Computed values

With r2SCAN + spin-orbit coupling, we obtain for holes in scheelite-type barium tungsten oxide (remark: The holes are so heavy that they may hop rather than move in bands, which the calculation assumes) a Seebeck coefficient at 900 K (doping 1e+18 per cm³) of 870 μV/K, a Seebeck coefficient at 900 K (doping 1e+19 per cm³) of 672 μV/K, a Seebeck coefficient at 900 K (doping 1e+20 per cm³) of 473 μV/K and a Seebeck coefficient at 900 K (doping 1e+21 per cm³) of 276 μV/K.
With r2SCAN + spin-orbit coupling, we obtain for electrons in Ca5Al2P6 (No. 55) (remark: The undoped crystal's own electrons and holes change the coefficient by 10 μV/K or more up to 10¹⁹ per cm³ at 900 K, and the second set's often at heavier doping and lower temperature too. Those values hang on the gap, and on giving electrons and holes the same relaxation time. r2SCAN usually makes a gap too narrow. HSE06 gives these bands a gap of 1.19 eV) a Seebeck coefficient at 900 K (doping 1e+18 per cm³) of -213 μV/K, a Seebeck coefficient at 900 K (doping 1e+19 per cm³) of -403 μV/K, a Seebeck coefficient at 900 K (doping 1e+20 per cm³) of -226 μV/K and a Seebeck coefficient at 900 K (doping 1e+21 per cm³) of -63 μV/K.